First-principles data

At the r2SCAN level, 24R-SiC (remark: signs depend on the cell's orientation) shows a d15 coefficient of 0.2 pC/N, a d22 coefficient of 0.0 pC/N, a d31 coefficient of 0.0 pC/N and a d33 coefficient of 0.0 pC/N. According to HSE06, Ga2SnSe4 (Cccm) has an electronic part of the relative permittivity (εel) of 9.20, a RI of 3.03, a refractive index anisotropy (Δn) of 0.096, a below-gap reflectance of 0.254 and an electronic polarizability of 31.0 Å³ per formula unit.